Calculated properties

Gd₃NbO₇ (space group C222₁, No. 20) was studied in r2SCAN, where its elastic tensor component C44 equals 98.9 GPa, its elastic tensor component C55 equals 86.5 GPa and its elastic tensor component C66 equals 67.6 GPa.

Cu3(CO3)2(OH)2 (space group P21/c) was studied in r2SCAN, where its elastic tensor component C46 equals -1.2 GPa.